{"compound": "cubic LuPd (100)/B1 KF (100) junction", "method": "r²SCAN+rVV10", "remark": "this method failed a lab check: work of separation", "work of separation (WoS) [J/m^2]": 0.462}
{"compound": "hexagonal MoS2 (0001)/rhombohedral Ca2AsI (0001) junction", "method": "r²SCAN+rVV10", "work of separation (WoS) [J/m^2]": 0.155, "minimum atom–atom distance between film and substrate [Å]": 3.71, "interfacial dipole [eV]": 0.326}